r2SCAN run on Gd6C3Cl5 (space group C2/m) finished: unit cell volume = 619.9 Å³, number of formula units Z = 2, volume per atom = 22.14 Å³
r2SCAN run on Ba2ZnIn3Sn4 (space group P-4m2) finished: unit cell volume (10 atoms) = 303.3 Å³
r2SCAN run on Cs2C2O5 (space group P21) finished: unit cell volume = 327.8 Å³, number of atoms in the cell = 18
PET-OMat-S (machine-learned potential) run on Ca2InN (space group Cmcm) finished: unit cell volume = 359.8 Å³, number of formula units Z = 4
r2SCAN run on PtSbSe (space group P213) finished: unit cell volume (12 atoms) = 260.9 Å³
r2SCAN run on CaIr2In2 (space group P21/m) finished: unit cell volume (10 atoms) = 221.1 Å³
HSE06 run on Sn3Ge2C (space group I-4m2) finished: unit cell volume (12 atoms) = 286.8 Å³, volume per atom = 23.90 Å³
r2SCAN run on Ta6Mo3W2Co (space group Immm) finished: unit cell volume = 391.2 Å³, number of atoms in the cell = 24
HSE06 run on Cs2TlAs (space group Amm2) finished: unit cell volume (8 atoms) = 359.6 Å³
r2SCAN run on ScZrPd6 (space group I4mm) finished: unit cell volume (Z = 2) = 254.6 Å³
r2SCAN run on SrCuScSe3 (space group Cmcm) finished: unit cell volume (Z = 4) = 545.5 Å³, volume per atom = 22.73 Å³
SG4 run on Be3Hg5S6Se2 (space group P3m1) finished: unit cell volume = 344.8 Å³, number of atoms in the cell = 16
HSE06 run on Mg2PdO4 (space group Cmmm) finished: unit cell volume (14 atoms) = 150.9 Å³
r2SCAN run on MgAl2Si6 (space group Pm) finished: unit cell volume = 183.3 Å³, number of atoms in the cell = 9
PBE run on Cs2LiGaF6 (space group P-3m1) finished: unit cell volume (Z = 1) = 183.8 Å³, volume per atom = 18.38 Å³
r2SCAN run on YZrB4 (space group P6/mmm) finished: unit cell volume (6 atoms) = 66.84 Å³
SevenNet-0 (machine-learned potential) run on Y4PS3 (space group Pm-3m) finished: unit cell volume (8 atoms) = 173.0 Å³, volume per atom = 21.63 Å³
PBEsol run on L12 MnPt3 finished: unit cell volume (Z = 1) = 58.05 Å³
vdW-DF3-opt2 run on CaCl2-type CaBr2 finished: unit cell volume = 191.0 Å³, number of atoms in the cell = 6
PBEsol run on CsPbTlCl6 (space group P312) finished: unit cell volume = 329.3 Å³, number of formula units Z = 1
PBEsol run on KYNiCl6 (space group P312) finished: unit cell volume (Z = 1) = 250.1 Å³
r2SCAN run on monoclinic CuNb2O6 (space group P21/c) finished: unit cell volume = 411.1 Å³, number of atoms in the cell = 36
PBEsol run on PbPd2O3 (space group Cmmm) finished: unit cell volume (Z = 2) = 174.7 Å³
SOGGA run on KAlTe2 (space group P42/m) finished: unit cell volume (Z = 2) = 366.5 Å³
r2SCAN run on Hf3Ge2 (space group P4/mbm) finished: unit cell volume (10 atoms) = 187.5 Å³
r2SCAN run on Ni2PtAg5 (space group Cmmm) finished: unit cell volume (16 atoms) = 244.5 Å³
r²SCAN+rVV10 run on Ag3SbS3 (space group P63) finished: unit cell volume = 329.3 Å³, number of atoms in the cell = 14
HSE06 run on Nb4Al3 (space group P6/mmm) finished: unit cell volume (Z = 1) = 115.9 Å³, volume per atom = 16.56 Å³
r²SCAN+rVV10 run on Al2HfSe5 (space group C2/m) finished: unit cell volume (Z = 12) = 2482 Å³
PBE run on AlGa3As4 (space group Pm-3m) finished: unit cell volume = 155.9 Å³, number of formula units Z = 1
WC run on SO3 (space group P6322) finished: unit cell volume (8 atoms) = 60.37 Å³
r2SCAN run on tetragonal CsN3 finished: unit cell volume = 349.4 Å³, number of formula units Z = 4, volume per atom = 21.84 Å³